Calculated properties

formula  space group  system  method  remark  result
amorphous Sb<sub>0.57</sub>S<sub>0.43</sub>  -  -  r2SCAN+rVV10  a learned potential made the glass  material density 4.78 g/cm3
rhombohedral WCo  R-3m, no. 166  (10-10) face, 3.9 Å thick film  DFT-PBEsol  -  specific surface energy 3.03 J/m2